According to r2SCAN, Au2ZnAl (space group P4mm) has a B0 of 115 GPa.
At the r2SCAN+rVV10 level, Na2InNpCl8 (space group P-1) shows a net magnetization of 0.3 Bohr magnetons per atom.
At the PET-OMAD-S (machine-learned potential) level, TiZrC (space group P3m1) shows a formation energy per atom of -0.6 eV atom⁻¹.
According to r2SCAN, Ag4Au2In (space group C2/m) has a formation energy per atom of 0.0 eV atom⁻¹.
At the r2SCAN+rVV10 level, cubic cobalt(II,III) oxide (110) covered by D03 triiron silicide (110) shows a closest atomic contact across the interface of 1.92 Å and an interface dipole potential step ΔV of -0.41 eV.
According to r2SCAN+rVV10 shifted to the HSE06 gap, C8H30N4O24Sc2 (space group P-1) has a long-wavelength index of refraction of 1.57, a high-frequency dielectric constant of 2.46, a n(589 nm) of 1.58, a birefringence in the long-wavelength limit of 0.166, a 589 nm birefringence of 0.177 and an Abbe number Vd of 51.
At the HISS level, the (100) surface of PtNi6Zn2 (space group C2/m) (7.6 Å film) shows a net magnetization of 0.6 Bohr magnetons per atom.
According to r2SCAN+rVV10, orthorhombic zirconium monosilicide (010) covered by bct indium (110) has a work per unit area to separate the interface into two free surfaces of 1.56 J m⁻², a closest atomic contact across the interface of 2.79 Å and a ΔΦ (film relative to the substrate) of -0.431 eV.
According to HSE06, Y2Ga (space group I4/mcm) has a DOS within ~0.2 eV of EF of 1.124 states/eV per atom.
At the r2SCAN level, NaLiMgCl4 (space group Imma) shows a modulus of the lithium nuclear quadrupole coupling e²Qq/h of 0.030 MHz, a highest zero-field quadrupole resonance frequency of the Li nuclei of 0.015 MHz, an EFG tensor eigenvalue Vzz for Mg of -0.91 ×10²¹ V/m², a Mg-site field-gradient asymmetry parameter of 0.26, a modulus of the magnesium nuclear quadrupole coupling e²Qq/h of 4.38 MHz and a highest zero-field quadrupole resonance frequency of the Mg nuclei of 1.30 MHz.
According to r2SCAN+U, V2Sb(PO4)3 (space group C2/c) has a hole eff. mass (b direction) of 6.0 m0, an effective hole mass along a direction tilted 7° from the c axis of 7.3 m0 and a hole effective mass at 7 degrees from the direction perpendicular to the bc plane of 21 m0.
According to LDA, a (11-20) slab of V4ZnC2S (space group P-6m2) (t_film = 4.5 Å) has an electron work function of 4.8 eV.
According to r2SCAN+U, trirutile CoSb2O6 has a first moment of the normalized cobalt partial phonon density of states of 224 cm^-1, a first moment of the normalized antimony partial phonon density of states of 241 cm^-1 and a first moment of the normalized oxygen partial phonon density of states of 476 cm^-1.
According to r2SCAN, monoclinic CuNb2O6 (space group P21/c) (calculated at 300 K) has a median group velocity of heat-carrying phonons along the direction of lowest thermal conductivity of 1.7 km s⁻¹ and a τ_median of heat carriers along the axis of smallest κ of 12 ps.
According to r2SCAN, a (2-1-12) slab of BaBi2O6 (space group P-31m) (remark: may be polar) has a surface energy σ of 0.9 J m⁻².
At the r2SCAN level, Ba2ZnIrO6 (space group Fm-3m) (remark: without LO-TO splitting) shows a highest phonon wavenumber at q = 0 (without LO–TO splitting) of 731 cm^-1.
According to r2SCAN, La2MnN3 (space group Immm) has a TN of 299 K, a magnetic transition temperature (MFA) of 725 K, a Weiss temperature of -754 K, a magnon bandwidth of 103 meV, a maximum spin-wave velocity of 48 km s⁻¹ and a lowest spin-wave speed c_min of 2.5 km s⁻¹.
According to PBEsol, Cd5SSe4 (space group R3m) has a lowest zone-centre optic mode frequency (negative when imaginary) of 24.32 cm^-1.
According to r2SCAN+rVV10, Hg3Cd8WSe12 (space group P1) has a rigidity modulus of 10 GPa and a Young modulus of 28 GPa.
According to r2SCAN+rVV10, BaGa2HfCl8 (space group P2/m) has a V/N of 29 A^3/atom.
According to r2SCAN, La2NiPtN (space group P4/mmm) has a Fermi-level DOS including spin-orbit effects of 0.65 per eV per atom and a cohesive energy including spin-orbit coupling of 5.45 eV atom⁻¹.
According to derived from HSE06, and from the study of a defect (r2SCAN, against HSE06's band edges), interstitial H in Mg4Zn3O7 (space group I4/mmm) has a H⁺ formation energy at the hydrogen donor level of 3.55 eV.
According to r2SCAN, Pt2ZnGa3 (space group Pmc21) has a Fermi-level DOS including spin-orbit effects of 0.19 per eV per atom.
According to r2SCAN, LaPO4 (space group Cmcm) has a first moment of the normalized lanthanum partial phonon density of states of 137 cm^-1, a first moment of the normalized phosphorus partial phonon density of states of 643 cm^-1 and a first moment of the normalized oxygen partial phonon density of states of 485 cm^-1.